Simulation summary

B1 S3 Se4 Y8 (R3̄m)
functional: DFT-r2SCAN
DOS at the Fermi level: 0.28 per eV per atom

As1 F1 Ru1 Sr1 (P4/nmm)
functional: DFT-r2SCAN
DOS at the Fermi level: 0.20 per eV per atom

Hf1 Nb2 Se2 Te4 (P3m1)
functional: r2SCAN+rVV10
DOS at the Fermi level: 0.23 per eV per atom

LaSc₄Pd₅ intermetallic (P4/mmm)
functional: DFT-r2SCAN
DOS at the Fermi level: 0.52 per eV per atom

niobium telluride (Nb₂Te₃) (C2/m)
functional: r2SCAN+rVV10
DOS at the Fermi level: 0.41 per eV per atom

C2 Sc3 Te2 Zr1 (P3m1)
functional: DFT-r2SCAN
DOS at the Fermi level: 0.46 per eV per atom

CaLa₂Au₃ intermetallic (P4/mmm)
functional: DFT-r2SCAN
DOS at the Fermi level: 0.69 per eV per atom

Ti₃Ni₅ intermetallic (P4/mmm)
functional: DFT-r2SCAN
DOS at the Fermi level: 0.55 per eV per atom

La2Rh4CuSb3 (P-4m2)
functional: DFT-r2SCAN
DOS at the Fermi level: 0.45 per eV per atom

IrPd2Pt3 (C2/m)
functional: DFT-r2SCAN
DOS at the Fermi level: 1.57 per eV per atom

Ti₂Pd₃Au intermetallic (P4mm)
functional: DFT-r2SCAN
DOS at the Fermi level: 0.35 per eV per atom

Sr₅Mg₄In intermetallic (P4/mmm)
functional: DFT-r2SCAN
DOS at the Fermi level: 0.82 per eV per atom

Sc₄Pt₂In₅ intermetallic (P2/m)
functional: DFT-r2SCAN
DOS at the Fermi level: 0.52 per eV per atom

C1 O1 Sc6 Sn2 (Fm3̄m)
functional: DFT-r2SCAN
DOS at the Fermi level: 0.51 per eV per atom

sodium uranium telluride (Na₄UTe₅) (I4/m)
functional: r2SCAN+rVV10
DOS at the Fermi level: 0.46 per eV per atom

cesium ytterbium indium telluride (CsYbInTe₃) (Cmcm)
functional: r2SCAN+rVV10
DOS at the Fermi level: 0.56 per eV per atom

colusite Cu₁₃Ge₃WS₁₆
functional: DFT-r2SCAN
DOS at the Fermi level: 0.29 per eV per atom

sodium manganese iodide (NaMnI₄) (C2/m)
functional: r2SCAN+U+rVV10
DOS at the Fermi level: 0.41 per eV per atom

Ba₆Au₃Sn intermetallic (P2₁/m)
functional: DFT-r2SCAN
DOS at the Fermi level: 0.68 per eV per atom

Y₂ZrZn₆ intermetallic (P6/mmm)
functional: DFT-r2SCAN
DOS at the Fermi level: 0.52 per eV per atom

calcium silver germanide (Ca₂Ag₃Ge₂) (C2/m)
functional: DFT-r2SCAN
DOS at the Fermi level: 0.27 per eV per atom

zirconium ruthenium carbide (ZrRu₃C) (Pm3̄m)
functional: DFT-r2SCAN
DOS at the Fermi level: 0.27 per eV per atom

Sr₂Pt₂GaSn₃ intermetallic (Cm)
functional: DFT-r2SCAN
DOS at the Fermi level: 0.36 per eV per atom

strontium indium germanide (SrIn₂Ge₂) (P3̄m1)
functional: DFT-r2SCAN
DOS at the Fermi level: 0.072 per eV per atom